## C30H26Co3O16 (space group P-1)
r2SCAN+rVV10 results
number of electrons in occupied 3d states per Co atom: 7.2
VBM-referenced center of mass of the occupied Co 3d partial DOS: -1.88 eV
number of electrons in occupied 1s states per H atom: 0.5
VBM-referenced center of mass of the occupied H 1s partial DOS: -7.36 eV
number of electrons in occupied 2p states per C atom: 2.5
VBM-referenced center of mass of the occupied C 2p partial DOS: -5.98 eV

## Ge3Ho3Ru2 (space group Cmcm, no. 63)
r²SCAN results
number of electrons in occupied 4p states per Ge atom: 2.9
occupied Ge 4p band centre relative to E_F: -2.98 eV

## BiP4O12 (space group C2/c)
r²SCAN results
number of electrons in occupied 2p states per O atom: 5.0
VBM-referenced center of mass of the occupied O 2p partial DOS: -3.08 eV

## Br6MnPuTl (space group P-31c, no. 163)
r2SCAN+U results
number of electrons in occupied 6s states per Tl atom: 2.0
VBM-referenced center of mass of the occupied Tl 6s partial DOS: -3.71 eV
number of electrons in occupied 6p states per Tl atom: 0.7
number of electrons in occupied 3d states per Mn atom: 5.2
VBM-referenced center of mass of the occupied Mn 3d partial DOS: -3.46 eV
number of electrons in occupied 6d states per Pu atom: 1.8

## rubidium hexachloroantimonate(V) (RbSbCl6) (space group C2/c, no. 15)
r2SCAN+rVV10 results
number of electrons in occupied 4p states per Rb atom: 6.0
VBM-referenced center of mass of the occupied Rb 4p partial DOS: -8.45 eV
number of electrons in occupied 5s states per Sb atom: 1.3
VBM-referenced center of mass of the occupied Sb 5s partial DOS: -10.02 eV
number of electrons in occupied 5p states per Sb atom: 2.2
number of electrons in occupied 3p states per Cl atom: 5.4

## Fe3Ni6Ir (space group P21/m)
r²SCAN results
number of electrons in occupied 3d states per Fe atom: 6.6
occupied Fe 3d band centre relative to E_F: -3.32 eV
number of electrons in occupied 3d states per Ni atom: 8.8
occupied Ni 3d band centre relative to E_F: -2.45 eV
number of electrons in occupied 5d states per Ir atom: 8.1
occupied Ir 5d band centre relative to E_F: -3.81 eV

## FrZnVF6 (space group Imma)
r2SCAN+U results
number of electrons in occupied 3d states per Zn atom: 10
VBM-referenced center of mass of the occupied Zn 3d partial DOS: -4.67 eV
number of electrons in occupied 3d states per V atom: 2.9
VBM-referenced center of mass of the occupied V 3d partial DOS: -2.26 eV
number of electrons in occupied 2p states per F atom: 5.7
VBM-referenced center of mass of the occupied F 2p partial DOS: -4.72 eV

## MgNTiY2 (space group P4/mmm, no. 123)
r²SCAN results
number of electrons in occupied 4d states per Y atom: 2.2
occupied Y 4d band centre relative to E_F: -1.51 eV
number of electrons in occupied 3d states per Ti atom: 2.7
occupied Ti 3d band centre relative to E_F: -1.50 eV
number of electrons in occupied 2p states per N atom: 4.2
occupied N 2p band centre relative to E_F: -4.05 eV

## La4Sn5Ge2 (space group P2/m)
r²SCAN results
number of electrons in occupied 5d states per La atom: 2.2
occupied La 5d band centre relative to E_F: -2.16 eV
number of electrons in occupied 4f states per La atom: 0.1
occupied La 4f band centre relative to E_F: -1.43 eV
number of electrons in occupied 5s states per Sn atom: 1.4
occupied Sn 5s band centre relative to E_F: -7.20 eV

## Al3MgSc4 (space group P4/mmm, no. 123)
r²SCAN results
number of electrons in occupied 3d states per Sc atom: 2.0
occupied Sc 3d band centre relative to E_F: -1.54 eV
number of electrons in occupied 3p states per Al atom: 2.6
occupied Al 3p band centre relative to E_F: -2.38 eV

## FeMn2S4 (space group Imma, no. 74)
r²SCAN results
number of electrons in occupied 3d states per Mn atom: 5.2
occupied Mn 3d band centre relative to E_F: -3.48 eV
number of electrons in occupied 3d states per Fe atom: 6.1
occupied Fe 3d band centre relative to E_F: -4.40 eV
number of electrons in occupied 3p states per S atom: 4.9
occupied S 3p band centre relative to E_F: -3.59 eV

## C13H14N2O2S (space group P2_1, no. 4)
r2SCAN+rVV10 results
number of electrons in occupied 2p states per N atom: 3.2
VBM-referenced center of mass of the occupied N 2p partial DOS: -4.65 eV
number of electrons in occupied 3p states per S atom: 1.6
VBM-referenced center of mass of the occupied S 3p partial DOS: -6.85 eV

## AsBi2TeY4 (space group P2/m, no. 10)
r2SCAN+rVV10 results
number of electrons in occupied 4d states per Y atom: 2.0
number of electrons in occupied 6s states per Bi atom: 1.6
occupied Bi 6s band centre relative to E_F: -11.24 eV
number of electrons in occupied 6p states per Bi atom: 3.9
occupied Bi 6p band centre relative to E_F: -2.66 eV
number of electrons in occupied 4s states per As atom: 1.5

## CoMg2Pt9 (space group P4/mmm, no. 123)
r²SCAN results
number of electrons in occupied 3d states per Co atom: 7.5
occupied Co 3d band centre relative to E_F: -2.93 eV
number of electrons in occupied 5d states per Pt atom: 9.0
occupied Pt 5d band centre relative to E_F: -3.45 eV

## AlCoGaS4 (space group P4_122, no. 91)
r²SCAN results
number of electrons in occupied 3d states per Co atom: 7.4
VBM-referenced center of mass of the occupied Co 3d partial DOS: -2.31 eV
number of electrons in occupied 4s states per Ga atom: 1.0
VBM-referenced center of mass of the occupied Ga 4s partial DOS: -8.08 eV
number of electrons in occupied 4p states per Ga atom: 1.6
number of electrons in occupied 3p states per Al atom: 1.7

## K2Mn3V2O8(OH)2 (space group C2/m)
r2SCAN+U results
number of electrons in occupied 3p states per K atom: 6.0
VBM-referenced center of mass of the occupied K 3p partial DOS: -12.97 eV
number of electrons in occupied 3d states per Mn atom: 5.1
VBM-referenced center of mass of the occupied Mn 3d partial DOS: -2.54 eV
number of electrons in occupied 3d states per V atom: 2.9
VBM-referenced center of mass of the occupied V 3d partial DOS: -4.51 eV